According to r²SCAN + spin-orbit coupling, electrons in the conduction band of Bi2O3 (P6_3mc) has a Seebeck coefficient at 900 K (doping 1e+18 per cm³) of -632 μV/K, a Seebeck coefficient at 900 K (doping 1e+19 per cm³) of -436 μV/K, a Seebeck coefficient at 900 K (doping 1e+20 per cm³) of -251 μV/K and a Seebeck coefficient at 900 K (doping 1e+21 per cm³) of -103 μV/K. According to r²SCAN + spin-orbit coupling, holes in Cu2CdGeSe2S2 (Fmm2) (remark: The undoped crystal's own electrons and holes change the coefficient by 10 μV/K or more up to 10¹⁸ per cm³ at 600 K and up to 10¹⁹ at 900 K, and the second set's often at heavier doping and lower temperature too. Those values, of which some even have their sign reversed, hang on the gap, and on giving electrons and holes the same relaxation time. r2SCAN usually makes a gap too narrow. HSE06 gives these bands a gap of 1.19 eV) has a Seebeck coefficient at 900 K (doping 1e+18 per cm³) of -138 μV/K, a Seebeck coefficient at 900 K (doping 1e+19 per cm³) of 296 μV/K, a Seebeck coefficient at 900 K (doping 1e+20 per cm³) of 361 μV/K and a Seebeck coefficient at 900 K (doping 1e+21 per cm³) of 183 μV/K. According to r²SCAN + spin-orbit coupling, electrons in the conduction band of CaZn7O8 (P3m1) has a Seebeck coefficient at 900 K (doping 1e+18 per cm³) of -454 μV/K, a Seebeck coefficient at 900 K (doping 1e+19 per cm³) of -260 μV/K and a Seebeck coefficient at 900 K (doping 1e+20 per cm³) of -102 μV/K. At the HSE06 + spin-orbit coupling level, electrons in the conduction band of InAl2N3 (Cc) shows a Seebeck coefficient at 900 K (doping 1e+18 per cm³) of -465 μV/K, a Seebeck coefficient at 900 K (doping 1e+19 per cm³) of -271 μV/K and a Seebeck coefficient at 900 K (doping 1e+20 per cm³) of -107 μV/K. At the r²SCAN + spin-orbit coupling level, hole transport in Ba2ZnF6 (I4/mmm) shows a Seebeck coefficient at 900 K (doping 1e+18 per cm³) of 852 μV/K, a Seebeck coefficient at 900 K (doping 1e+19 per cm³) of 654 μV/K, a Seebeck coefficient at 900 K (doping 1e+20 per cm³) of 455 μV/K and a Seebeck coefficient at 900 K (doping 1e+21 per cm³) of 253 μV/K. According to r²SCAN+U + spin-orbit coupling, holes in Ca2Ni3O8 (C2/m) (remark: The undoped crystal's own electrons and holes change the coefficient by 10 μV/K or more up to 10¹⁹ per cm³ at 900 K, and the second set's often at heavier doping and lower temperature too. Those values hang on the gap, and on giving electrons and holes the same relaxation time. HSE06 gives these bands a gap of 2.47 eV) has a Seebeck coefficient at 900 K (doping 1e+18 per cm³) of 88 μV/K, a Seebeck coefficient at 900 K (doping 1e+19 per cm³) of 564 μV/K, a Seebeck coefficient at 900 K (doping 1e+20 per cm³) of 398 μV/K and a Seebeck coefficient at 900 K (doping 1e+21 per cm³) of 204 μV/K. At the HSE06 + spin-orbit coupling level, electrons in the conduction band of SrLa2HfO6 (R3) shows a Seebeck coefficient at 900 K (doping 1e+18 per cm³) of -581 μV/K, a Seebeck coefficient at 900 K (doping 1e+19 per cm³) of -385 μV/K, a Seebeck coefficient at 900 K (doping 1e+20 per cm³) of -204 μV/K and a Seebeck coefficient at 900 K (doping 1e+21 per cm³) of -108 μV/K. At the r²SCAN + spin-orbit coupling level, hole transport in BaGeTeO6 (P312) shows a Seebeck coefficient at 900 K (doping 1e+18 per cm³) of 876 μV/K, a Seebeck coefficient at 900 K (doping 1e+19 per cm³) of 677 μV/K, a Seebeck coefficient at 900 K (doping 1e+20 per cm³) of 479 μV/K and a Seebeck coefficient at 900 K (doping 1e+21 per cm³) of 281 μV/K. According to HSE06, holes in K3HoV2O8 (P-3m1) has a Seebeck coefficient at 900 K (doping 1e+18 per cm³) of 854 μV/K, a Seebeck coefficient at 900 K (doping 1e+19 per cm³) of 655 μV/K, a Seebeck coefficient at 900 K (doping 1e+20 per cm³) of 457 μV/K and a Seebeck coefficient at 900 K (doping 1e+21 per cm³) of 259 μV/K. According to r²SCAN + spin-orbit coupling, hole transport in stephanite (Ag5SbS4) (remark: The undoped crystal's own electrons and holes change the coefficient by 10 μV/K or more up to 10¹⁸ per cm³ at 900 K, and the second set's often at heavier doping and lower temperature too. Those values hang on the gap, and on giving electrons and holes the same relaxation time. r2SCAN usually makes a gap too narrow. HSE06 gives these bands a gap of 1.54 eV) has a Seebeck coefficient at 900 K (doping 1e+18 per cm³) of 493 μV/K, a Seebeck coefficient at 900 K (doping 1e+19 per cm³) of 530 μV/K, a Seebeck coefficient at 900 K (doping 1e+20 per cm³) of 335 μV/K and a Seebeck coefficient at 900 K (doping 1e+21 per cm³) of 143 μV/K. According to HSE06 + spin-orbit coupling, holes in Sb4Te3 (R-3m) has a Seebeck coefficient at 900 K (doping 1e+18 per cm³) of 11 μV/K, a Seebeck coefficient at 900 K (doping 1e+19 per cm³) of 28 μV/K, a Seebeck coefficient at 900 K (doping 1e+20 per cm³) of 109 μV/K and a Seebeck coefficient at 900 K (doping 1e+21 per cm³) of 39 μV/K. At the r²SCAN + spin-orbit coupling level, hole transport in alpha-Nb2C (Pnma) (remark: The undoped crystal's own electrons and holes change the coefficient by 10 μV/K or more up to 10²¹ per cm³ at 300 K, up to 10²¹ at 600 K and up to 10²¹ at 900 K, and the second set's often at heavier doping and lower temperature too. Those values, of which some even have their sign reversed, hang on the overlap, and on giving electrons and holes the same relaxation time. r2SCAN can close a real gap) shows a Seebeck coefficient at 900 K (doping 1e+18 per cm³) of -49 μV/K, a Seebeck coefficient at 900 K (doping 1e+19 per cm³) of -49 μV/K, a Seebeck coefficient at 900 K (doping 1e+20 per cm³) of -48 μV/K and a Seebeck coefficient at 900 K (doping 1e+21 per cm³) of -34 μV/K. According to HSE06 + spin-orbit coupling, hole transport in Ba2ZnBiSb (Cmc2_1) has a Seebeck coefficient at 900 K (doping 1e+19 per cm³) of 210 μV/K, a Seebeck coefficient at 900 K (doping 1e+20 per cm³) of 169 μV/K and a Seebeck coefficient at 900 K (doping 1e+21 per cm³) of 47 μV/K. At the r²SCAN + spin-orbit coupling level, electrons in diopside (CaMgSi2O6) (C2/c) shows a Seebeck coefficient at 900 K (doping 1e+18 per cm³) of -536 μV/K, a Seebeck coefficient at 900 K (doping 1e+19 per cm³) of -340 μV/K and a Seebeck coefficient at 900 K (doping 1e+20 per cm³) of -157 μV/K. At the HSE06 + spin-orbit coupling level, holes in Rb2Cr2O7 (C2/c) (remark: The holes are so heavy that they may hop rather than move in bands, which the calculation assumes) shows a Seebeck coefficient at 900 K (doping 1e+18 per cm³) of 867 μV/K, a Seebeck coefficient at 900 K (doping 1e+19 per cm³) of 669 μV/K, a Seebeck coefficient at 900 K (doping 1e+20 per cm³) of 470 μV/K and a Seebeck coefficient at 900 K (doping 1e+21 per cm³) of 271 μV/K. At the r²SCAN + spin-orbit coupling level, holes in CaIr2P2 (P3221) (remark: The undoped crystal's own electrons and holes change the coefficient by 10 μV/K or more up to 10¹⁸ per cm³ at 300 K, up to 10²⁰ at 600 K and up to 10²⁰ at 900 K, and the second set's often at heavier doping and lower temperature too. Those values, of which some even have their sign reversed, hang on the gap, and on giving electrons and holes the same relaxation time. r2SCAN usually makes a gap too narrow. HSE06 gives these bands a gap of 0.57 eV) shows a Seebeck coefficient at 900 K (doping 1e+18 per cm³) of -60 μV/K, a Seebeck coefficient at 900 K (doping 1e+19 per cm³) of -41 μV/K, a Seebeck coefficient at 900 K (doping 1e+20 per cm³) of 124 μV/K and a Seebeck coefficient at 900 K (doping 1e+21 per cm³) of 162 μV/K. At the HSE06 + spin-orbit coupling level, hole transport in Ag3Sn2Ge3P6 (I-43m) shows a Seebeck coefficient at 900 K (doping 1e+18 per cm³) of -70 μV/K, a Seebeck coefficient at 900 K (doping 1e+19 per cm³) of 63 μV/K, a Seebeck coefficient at 900 K (doping 1e+20 per cm³) of 265 μV/K and a Seebeck coefficient at 900 K (doping 1e+21 per cm³) of 73 μV/K. At the HSE06 + spin-orbit coupling level, hole transport in K3Ag3As2 (R-3m) shows a Seebeck coefficient at 900 K (doping 1e+18 per cm³) of 718 μV/K, a Seebeck coefficient at 900 K (doping 1e+19 per cm³) of 521 μV/K, a Seebeck coefficient at 900 K (doping 1e+20 per cm³) of 332 μV/K and a Seebeck coefficient at 900 K (doping 1e+21 per cm³) of 174 μV/K. According to HSE06 + spin-orbit coupling, holes in Na2GeO3 (Cmc21) has a Seebeck coefficient at 900 K (doping 1e+18 per cm³) of 853 μV/K, a Seebeck coefficient at 900 K (doping 1e+19 per cm³) of 655 μV/K, a Seebeck coefficient at 900 K (doping 1e+20 per cm³) of 456 μV/K and a Seebeck coefficient at 900 K (doping 1e+21 per cm³) of 258 μV/K. At the HSE06 + spin-orbit coupling level, electrons in the conduction band of InGeO3 (P-31m) shows a Seebeck coefficient at 900 K (doping 1e+18 per cm³) of -467 μV/K, a Seebeck coefficient at 900 K (doping 1e+19 per cm³) of -273 μV/K and a Seebeck coefficient at 900 K (doping 1e+20 per cm³) of -107 μV/K. According to HSE06 + spin-orbit coupling, hole transport in ordered InAs0.75P0.25 (Pmm2) has a Seebeck coefficient at 900 K (doping 1e+18 per cm³) of 286 μV/K, a Seebeck coefficient at 900 K (doping 1e+19 per cm³) of 428 μV/K, a Seebeck coefficient at 900 K (doping 1e+20 per cm³) of 247 μV/K and a Seebeck coefficient at 900 K (doping 1e+21 per cm³) of 102 μV/K. According to r²SCAN + spin-orbit coupling, electrons in the conduction band of Y4MgSe7 (Cm) (remark: The undoped crystal's own electrons and holes change the coefficient by 10 μV/K or more up to 10¹⁸ per cm³ at 900 K, and the second set's often at heavier doping and lower temperature too. Those values hang on the gap, and on giving electrons and holes the same relaxation time. r2SCAN usually makes a gap too narrow. HSE06 gives these bands a gap of 1.31 eV) has a Seebeck coefficient at 900 K (doping 1e+18 per cm³) of -535 μV/K, a Seebeck coefficient at 900 K (doping 1e+19 per cm³) of -387 μV/K and a Seebeck coefficient at 900 K (doping 1e+20 per cm³) of -193 μV/K. According to HSE06 + spin-orbit coupling, hole transport in GdFeO3-type BaZrS3 has a Seebeck coefficient at 900 K (doping 1e+18 per cm³) of 795 μV/K, a Seebeck coefficient at 900 K (doping 1e+19 per cm³) of 597 μV/K, a Seebeck coefficient at 900 K (doping 1e+20 per cm³) of 400 μV/K and a Seebeck coefficient at 900 K (doping 1e+21 per cm³) of 212 μV/K. At the HSE06 + spin-orbit coupling level, electrons in the conduction band of montebrasite (LiAl(PO4)(OH)) shows a Seebeck coefficient at 900 K (doping 1e+18 per cm³) of -549 μV/K, a Seebeck coefficient at 900 K (doping 1e+19 per cm³) of -352 μV/K and a Seebeck coefficient at 900 K (doping 1e+20 per cm³) of -168 μV/K. According to r²SCAN + spin-orbit coupling, hole transport in BaMg2(PO4)2 (R-3) has a Seebeck coefficient at 900 K (doping 1e+18 per cm³) of 845 μV/K, a Seebeck coefficient at 900 K (doping 1e+19 per cm³) of 647 μV/K, a Seebeck coefficient at 900 K (doping 1e+20 per cm³) of 449 μV/K and a Seebeck coefficient at 900 K (doping 1e+21 per cm³) of 251 μV/K. At the r²SCAN + spin-orbit coupling level, electrons in the conduction band of SrV2F12 (P-4m2) (remark: The electrons are so heavy that they may hop rather than move in bands, which the calculation assumes) shows a Seebeck coefficient at 900 K (doping 1e+18 per cm³) of -862 μV/K, a Seebeck coefficient at 900 K (doping 1e+19 per cm³) of -664 μV/K, a Seebeck coefficient at 900 K (doping 1e+20 per cm³) of -465 μV/K and a Seebeck coefficient at 900 K (doping 1e+21 per cm³) of -268 μV/K. At the r²SCAN + spin-orbit coupling level, electrons in the conduction band of La2O2(SO4) (C2/c) shows a Seebeck coefficient at 900 K (doping 1e+18 per cm³) of -797 μV/K, a Seebeck coefficient at 900 K (doping 1e+19 per cm³) of -599 μV/K, a Seebeck coefficient at 900 K (doping 1e+20 per cm³) of -401 μV/K and a Seebeck coefficient at 900 K (doping 1e+21 per cm³) of -212 μV/K. At the HSE06 + spin-orbit coupling level, electrons in zinc-blende AlP (F-43m) shows a Seebeck coefficient at 900 K (doping 1e+18 per cm³) of -603 μV/K, a Seebeck coefficient at 900 K (doping 1e+19 per cm³) of -405 μV/K, a Seebeck coefficient at 900 K (doping 1e+20 per cm³) of -216 μV/K and a Seebeck coefficient at 900 K (doping 1e+21 per cm³) of -80 μV/K. At the r²SCAN + spin-orbit coupling level, hole transport in LiBa2B5O10 (P2_1/m) (remark: The holes are so heavy that they may hop rather than move in bands, which the calculation assumes) shows a Seebeck coefficient at 900 K (doping 1e+18 per cm³) of 803 μV/K, a Seebeck coefficient at 900 K (doping 1e+19 per cm³) of 605 μV/K, a Seebeck coefficient at 900 K (doping 1e+20 per cm³) of 406 μV/K and a Seebeck coefficient at 900 K (doping 1e+21 per cm³) of 210 μV/K. According to r²SCAN + spin-orbit coupling, electrons in the conduction band of Bi2GeSe4 (R3m) (remark: The undoped crystal's own electrons and holes change the coefficient by 10 μV/K or more up to 10¹⁹ per cm³ at 300 K, up to 10²⁰ at 600 K and up to 10²⁰ at 900 K, and the second set's often at heavier doping and lower temperature too. Those values, of which some even have their sign reversed, hang on the overlap, and on giving electrons and holes the same relaxation time. r2SCAN can close a real gap. HSE06 gives these bands a gap of 0.03 eV) has a Seebeck coefficient at 900 K (doping 1e+18 per cm³) of -7 μV/K, a Seebeck coefficient at 900 K (doping 1e+19 per cm³) of -14 μV/K, a Seebeck coefficient at 900 K (doping 1e+20 per cm³) of -71 μV/K and a Seebeck coefficient at 900 K (doping 1e+21 per cm³) of -95 μV/K. According to HSE06 + spin-orbit coupling, electrons in the conduction band of La2Zr2O5S2 (I4/mmm) has a Seebeck coefficient at 900 K (doping 1e+18 per cm³) of -577 μV/K, a Seebeck coefficient at 900 K (doping 1e+19 per cm³) of -379 μV/K, a Seebeck coefficient at 900 K (doping 1e+20 per cm³) of -186 μV/K and a Seebeck coefficient at 900 K (doping 1e+21 per cm³) of -76 μV/K. According to HSE06 + spin-orbit coupling, holes in GeSiS3 (P21/c) has a Seebeck coefficient at 900 K (doping 1e+18 per cm³) of 749 μV/K, a Seebeck coefficient at 900 K (doping 1e+19 per cm³) of 550 μV/K, a Seebeck coefficient at 900 K (doping 1e+20 per cm³) of 352 μV/K and a Seebeck coefficient at 900 K (doping 1e+21 per cm³) of 151 μV/K.